DFT results

Crystal, Symmetry, Theory, Remark, Result
wurtzite AlP, P63mc, AM05, -, cell volume (Z = 2) 82.09 Å³
Al4SbBi3, P-43m, LDA, -, unit-cell volume (8 atoms) 242.7 Å³; volume per atom 30.34 Å³
InTlCaBr3Cl, Cm, r2SCAN, -, volume of the conventional unit cell 485.6 Å³; number of formula units Z 2
C13Sb2H2Br6, P-1, r2SCAN+rVV10, -, volume of the unit cell 801.3 Å³; number of formula units Z 2
Cd5ZnNi4Pd2, I4/mmm, r2SCAN, -, volume of the conventional unit cell 357.9 Å³; number of formula units Z 2
Ge3Se4, R-3m, optB86b-vdW, -, unit cell volume (hexagonal axes) 468.3 Å³; number of formula units Z 3; volume per atom 22.30 Å³
Nb2Ti3C3N2, R3m, r2SCAN, -, unit cell volume (hexagonal axes) 309.0 Å³; number of atoms in the cell 30
Fe3Li3SbO8, C2/m, PBE+U, -, unit cell volume 322.2 Å³; number of formula units Z 2
Ga3AlNBi3, Pmm2, LDA, -, unit cell volume 192.9 Å³; number of formula units Z 1; volume per atom 24.11 Å³
hcp Cd, P63/mmc, PET-OMat-S (machine-learned potential), doubtful: it relaxed to a cell whose proportions differ from the given one's by over 8%, unit cell volume (2 atoms) 45.34 Å³
FeIrLaB2, I-4m2, PBEsol, -, volume of the unit cell 143.7 Å³; number of formula units Z 2
Ti6Al2O, Fm-3m, r2SCAN, -, unit cell volume (36 atoms) 539.6 Å³
TlInSnTe4, I222, r2SCAN+rVV10, -, unit cell volume 514.5 Å³; number of atoms in the cell 14
CuNi2Hf, P4/mmm, MACE-MPA-0 (machine-learned potential), -, conventional cell volume (Z = 1) 55.25 Å³
defect chalcopyrite Ga2CdS4, I-4, r2SCAN, -, volume of the unit cell (14 atoms) 319.6 Å³
YAlN2, P-4m2, PBE, -, unit-cell volume 56.95 Å³; number of atoms in the cell 4
WZrN2O2, C2/m, MACE-MPA-0+D3(BJ) (machine-learned potential), -, volume of the conventional unit cell 344.3 Å³; number of formula units Z 4
AgKF2, R-3m, SCAN+rVV10, -, volume of the unit cell (hexagonal axes) 239.3 Å³; number of atoms in the cell 12; volume per atom 19.94 Å³
VBr4, Cmmm, r2SCAN+rVV10, -, unit cell volume 277.1 Å³; number of atoms in the cell 10
Li2RbF3, Immm, PET-MAD-S 1.6 (machine-learned potential), -, unit-cell volume 145.7 Å³; number of atoms in the cell 12
Pd5Si2F2, P1, r2SCAN, -, conventional cell volume (Z = 3) 431.5 Å³
TiO2, Cmc21, rigid-ion Morse (force field), -, conventional cell volume 558.5 Å³; number of atoms in the cell 24
Sr3Si3H2, Cmcm, PBEsol, -, unit-cell volume (32 atoms) 668.2 Å³; volume per atom 20.88 Å³
Mg3CdSb4, P21, r2SCAN+rVV10, -, cell volume V (16 atoms) 454.4 Å³
K2PrSbS4, C2, r2SCAN, -, unit cell volume 443.8 Å³; number of formula units Z 2
MnLa2SrO6, P21/m, r2SCAN+U, -, unit-cell volume 1083 Å³; number of atoms in the cell 80; volume per atom 13.54 Å³
Sn7Ti3ScSbO16, C2/m, PBEsol, -, unit-cell volume (112 atoms) 1711 Å³
La3O7P, C2/m, r2SCAN, -, unit cell volume (Z = 12) 2120 Å³; volume per atom 16.06 Å³
MoMn6Co2Ni6O24, P-3, HSE06, -, volume of the conventional unit cell (39 atoms) 363.5 Å³
Co6Pd2Ni, C2/m, PET-OMat-S (machine-learned potential), -, volume of the conventional unit cell 214.8 Å³; number of atoms in the cell 18
RbNiBr3, P63/mmc, SevenNet-l3i5 (machine-learned potential), not the ground state, unit cell volume (10 atoms) 301.6 Å³
V4MoNb, I-4m2, MS-PBEl, -, conventional cell volume 176.1 Å³; number of formula units Z 2